Calculated properties

Compound & Symmetry & Functional & Result \\
\hline
CrCl2F & #71 & r²SCAN+U+rVV10 & mean electron mass 1.80 m_e \\
ScNi2Sn & #194 & DFT-r2SCAN & states at the Fermi level per eV per atom of its element (Sc 3d) 0.25; states at the Fermi level per eV per atom of its element (Ni 3d) 0.35; states at the Fermi level per eV per atom of its element (Sn 5s) 0.012; states at the Fermi level per eV per atom of its element (Sn 5p) 0.24 \\